First-principles data

[r2SCAN+rVV10] Immm RbO(011)/P4_2/mnm SnO2(100): work of separation per unit area = 0.654 J m⁻², shortest film–substrate distance = 2.74 Å, interface dipole Δ = -3.70 eV
[r2SCAN+rVV10] C18H12Lu2O14 (space group P-1, No. 2): energy above the convex hull = 130 meV per atom, cohesive energy of the solid = 5.67 eV atom⁻¹, ρ = 2.80 g/cm3
[DFT-HSE06] RuSe2 (ruthenium selenide) (space group C2/m, No. 12): calculated monolayer bandgap Eg = 1.68 eV
[DFT-r2SCAN] AcZnSnH (actinium zinc tin hydride) (space group P3m1, No. 156), 119Sn Mössbauer spectroscopy: Sn isomer shift δ (vs. CaSnO3 or SnO2) = 1.69 mm/s, electric quadrupole splitting at the tin nucleus = 0.57 mm/s, EFG tensor eigenvalue Vzz for Sn = -6.86 ×10²¹ V/m², Sn quadrupolar asymmetry parameter ηQ = 0.00
[DFT-r2SCAN] VCoGe (vanadium cobalt germanide) (space group Pnma, No. 62): Fermi-level DOS projected onto V 3d orbitals (per eV per V atom) = 0.43, Fermi-level DOS projected onto Co 3d orbitals (per eV per Co atom) = 0.25, Fermi-level DOS projected onto Ge 4s orbitals (per eV per Ge atom) = 0.005, Fermi-level DOS projected onto Ge 4p orbitals (per eV per Ge atom) = 0.041
[DFT-r2SCAN] intermetallic Sr8AuGa2 (space group Cm, No. 8): calculated E_gap with SO coupling = 0.00 eV
[DFT-HSE06] spinel LiCrGeO4 (space group Imma, No. 74): max abs(m) in Cr atomic spheres = 2.46 μB
[DFT-r2SCAN] Ag3Pd3IrO8 (silver palladium iridium oxide) (space group C2/m, No. 12): atomic volume = 13.7 Å³/atom